Computed values

Formula & Space group & System & Theory & Result \\
\hline
FeLiRbSe$_{2}$ & I$\bar{4}$m2 & - & r²SCAN & E$_{f}$ -1.05 eV per atom \\
P$_{2}$S$_{7}$ & P$\bar{1}$ & holes & HSE06 with spin–orbit coupling & absolute Seebeck coefficient S(T = 600 K) at doping level N = 1e+18 cm⁻³ 695 μV K⁻¹; absolute Seebeck coefficient S(T = 600 K) at doping level N = 1e+19 cm⁻³ 497 μV K⁻¹; absolute Seebeck coefficient S(T = 600 K) at doping level N = 1e+20 cm⁻³ 300 μV K⁻¹; absolute Seebeck coefficient S(T = 600 K) at doping level N = 1e+21 cm⁻³ 116 μV K⁻¹ \\